DFT results

Y2FeRu3As2P2 (space group C2) by GGA-PBEsol => unit cell volume 314.8 Å³, number of atoms in the cell 20
Cu4CdP10 (space group R3m) by r²SCAN => unit cell volume (hexagonal axes, 45 atoms) 838.3 Å³